First-principles data

When scheelite SrWO4 is calculated with HSE06+D3, the unit-cell volume (24 atoms) is 343.0 Å³ and the volume per atom is 14.29 Å³. We ran r²SCAN on Dy2ZrS5 [Pnma, no. 62] and found that its cell volume V is 649.6 Å³ and its number of formula units Z is 4. We ran r2SCAN+D4 on CS2 [P42/mnm, no. 136] and found that its conventional cell volume (Z = 2) is 162.0 Å³ and its volume per atom is 27.00 Å³. When Be6Ni7Ge2 [Fd-3m] is calculated with PBE, the volume of the unit cell is 1216 Å³ and the number of formula units Z is 8. We ran r2SCAN+rVV10 on Sn2GeZnO4 [Pm, no. 6] and found that its unit-cell volume (Z = 1) is 135.4 Å³ and its volume per atom is 16.92 Å³. We ran r²SCAN on CdClF [Imma, no. 74] and found that its unit cell volume is 256.2 Å³ and its number of atoms in the cell is 12. We ran PBE on NaCrO2 [C2/m, no. 12] and found that its cell volume (Z = 2) is 83.30 Å³. We ran HSE06 on Pb2MnO4 [P-421c] and found that its volume of the conventional unit cell is 855.7 Å³ and its number of formula units Z is 8.